formula & symmetry & system & method & median mean free path of heat-carrying phonons [nm] & median heat-carrier speed [km s⁻¹] & median phonon lifetime (heat-carrying modes) [ps] \\
\hline
InAlSb2 & P-4m2 & at 600 K & r²SCAN+rVV10 & 110 & 2.1 & 50 \\
Ba$_4$Te$_3$Se & Cmmm & at 300 K & r²SCAN+rVV10 & 30 & 1.5 & 16 \\
Y3O3Se & R-3 & at 600 K & r2SCAN & 28 & 3.0 & 8.6 \\
Ca$_2$MgN$_2$ & P2$_1$/c & at 600 K & r2SCAN & 24 & 4.2 & 5.1 \\